Calculated properties

With r2SCAN meta-GGA, we obtain for Nb4C2SbP [No. 187] a ΔE_hull of 45 meV atom⁻¹, an atomization energy per atom of 6.55 eV/atom, a DOS at the Fermi level of 0.46 per eV per atom, a bare linear specific-heat coefficient γ_b of 8.64 mJ/(mol K²), a crystal density of 7.70 g/cc and a formation enthalpy with spin-orbit coupling of -0.689 eV/atom.
With r2SCAN meta-GGA, we obtain for Nb2Ni2Pt [P4/mbm] a ΔE_hull of 46 meV atom⁻¹, an atomization energy per atom of 5.97 eV/atom, a DOS at the Fermi level of 0.70 per eV per atom, a bare linear specific-heat coefficient γ_b of 8.25 mJ/(mol K²), a crystal density of 11.52 g/cc and a formation enthalpy with spin-orbit coupling of -0.402 eV/atom.
Calculations on RbKHg2BiSb [No. 156] with r2SCAN+rVV10 yield a ΔE_hull of 4 meV atom⁻¹, an atomization energy per atom of 1.84 eV/atom, a DOS at the Fermi level of 0.06 per eV per atom, a bare linear specific-heat coefficient γ_b of 0.84 mJ/(mol K²), a crystal density of 6.65 g/cc and a formation enthalpy with spin-orbit coupling of -0.435 eV/atom.
Calculations on YSc5P6 [C2/m] with r2SCAN meta-GGA yield a ΔE_hull of 17 meV atom⁻¹, an atomization energy per atom of 5.42 eV/atom, a DOS at the Fermi level of 0.10 per eV per atom, a bare linear specific-heat coefficient γ_b of 2.9 mJ/(mol K²) and a crystal density of 3.55 g/cc.
Calculations on RhAu3Zn7 [Cmcm] with r2SCAN meta-GGA yield a ΔE_hull of 65 meV atom⁻¹, an atomization energy per atom of 2.58 eV/atom, a DOS at the Fermi level of 0.28 per eV per atom, a bare linear specific-heat coefficient γ_b of 7.2 mJ/(mol K²), a crystal density of 11.33 g/cc and a formation enthalpy with spin-orbit coupling of -0.220 eV/atom.
Calculations on TiFeCo2 [P4/mmm] with r2SCAN meta-GGA yield a ΔE_hull of 13 meV atom⁻¹, an atomization energy per atom of 5.00 eV/atom, a DOS at the Fermi level of 0.34 per eV per atom, a bare linear specific-heat coefficient γ_b of 3.24 mJ/(mol K²) and a crystal density of 7.42 g/cc.
With r2SCAN+rVV10, we obtain for Ta3WSeS7 [No. 160] a ΔE_hull of 13 meV atom⁻¹, an atomization energy per atom of 5.90 eV/atom, a DOS at the Fermi level of 0.47 per eV per atom, a bare linear specific-heat coefficient γ_b of 13.4 mJ/(mol K²), a crystal density of 7.31 g/cc and a formation enthalpy with spin-orbit coupling of -1.084 eV/atom.
With r2SCAN meta-GGA, we obtain for Mg3Au2Bi [P4/mmm] a ΔE_hull of 62 meV atom⁻¹, an atomization energy per atom of 2.81 eV/atom, a DOS at the Fermi level of 0.30 per eV per atom, a bare linear specific-heat coefficient γ_b of 4.26 mJ/(mol K²), a crystal density of 9.09 g/cc and a formation enthalpy with spin-orbit coupling of -0.433 eV/atom.